{"compound": "Cu2InAlS4", "space_group": "I-4", "system": "Al on In's site, in the growth that favours it most", "method": "r2SCAN with HSE06 band edges", "charge-state 0 formation energy (E_F at the VB maximum) [eV]": 0.06}